Computed values

r2SCAN run on Zn2NI (Pnma), at 300 K finished: frequency below which heat is carried in 100 nm grains (50%) = 207 cm-1, frequency below which heat is carried in 100 nm grains (90%) = 301 cm-1
r2SCAN+rVV10 run on RbTbS2 (R-3m, #166), at 600 K finished: frequency below which heat is carried in 100 nm grains (50%) = 60 cm-1, frequency below which heat is carried in 100 nm grains (90%) = 114 cm-1